cubic silicon tetrachloride [I-43m, cubic] / r2SCAN+D4 / cell volume (Z = 2) 331.7 Å³
TiLiB [Cmcm] / PET-OMAD-S (machine-learned potential) / cell volume (Z = 4) 151.3 Å³